With r2SCAN+rVV10, we obtain for Fm-3m ThSe(100) on Fm-3m K2S(110) a shortest nearest-neighbour distance across the interface of 2.93 Å and an interface dipole potential of 1.37 eV. Calculations on AlSb(110) [F-43m] covered by V3B2(100) [P4/mbm] with r2SCAN+rVV10 yield a shortest nearest-neighbour distance across the interface of 2.19 Å and an interface dipole potential of -0.604 eV. Calculations on BeAl2O4(101) [Pnma] covered by Pd4S(100) [P-421c] with r2SCAN+rVV10 yield a shortest nearest-neighbour distance across the interface of 2.17 Å and an interface dipole potential of 0.385 eV. With r2SCAN+rVV10, we obtain for RbHoS2(10-14) [R-3m] covered by TaO2(100) [P42/mnm] a shortest nearest-neighbour distance across the interface of 2.25 Å and an interface dipole potential of 1.91 eV. Calculations on CsPbBr3(100) [Pm-3m] covered by Pt(100) [Fm-3m] with r2SCAN+rVV10 yield a shortest nearest-neighbour distance across the interface of 2.48 Å and an interface dipole potential of 1.06 eV. Calculations on Cu2CdGeTe4(001) [I-42m] covered by TaN(11-20) [P-62m] with r2SCAN+rVV10 yield a shortest nearest-neighbour distance across the interface of 1.92 Å. With r2SCAN+rVV10, we obtain for MoS2(0001) [P63/mmc] covered by InTe(111) [Fm-3m] a shortest nearest-neighbour distance across the interface of 3.27 Å and an interface dipole potential of -0.58 eV. Calculations on Pm-3m VRh3(111) on P-3m1 SnS2(0001) with r2SCAN+rVV10 yield a shortest nearest-neighbour distance across the interface of 2.21 Å and an interface dipole potential of -0.87 eV. With r2SCAN+rVV10, we obtain for HfO2(001) [Pbca] covered by IrF3(10-11) [R-3c], lattice match 2 a shortest nearest-neighbour distance across the interface of 1.91 Å and an interface dipole potential of 2.30 eV. With r2SCAN+rVV10, we obtain for Ca4Sb2O(001) [I4/mmm] covered by MoO2(001) [P42/mnm] a shortest nearest-neighbour distance across the interface of 2.31 Å and an interface dipole potential of 0.16 eV. With r2SCAN+rVV10, we obtain for BaSnO3(100) [Pm-3m] covered by Cu3TaTe4(100) [P-43m] a shortest nearest-neighbour distance across the interface of 1.89 Å. Calculations on Rb2ZnCl4(011) [Pnma] covered by Ti(10-10) [P63/mmc] with r2SCAN+rVV10 yield a shortest nearest-neighbour distance across the interface of 2.46 Å and an interface dipole potential of 0.655 eV. Calculations on AgAlO2(11-20) [P63/mmc] covered by PdHg(101) [P4/mmm] with r2SCAN+rVV10 yield a shortest nearest-neighbour distance across the interface of 2.62 Å and an interface dipole potential of 0.15 eV. Calculations on La2O3(110) [Ia-3] covered by Pd(100) [Fm-3m] with r2SCAN+rVV10 yield a shortest nearest-neighbour distance across the interface of 2.12 Å and an interface dipole potential of 2.55 eV. Calculations on Th3N4(0001) [R-3m] covered by Nb4O5(201) [P42/nmc] with r2SCAN+rVV10 yield a shortest nearest-neighbour distance across the interface of 2.09 Å and an interface dipole potential of 0.46 eV. With r2SCAN+rVV10, we obtain for ZrO2(110) [P21/c] covered by Nb(100) [Im-3m], lattice match 3 a shortest nearest-neighbour distance across the interface of 2.05 Å and an interface dipole potential of 0.907 eV.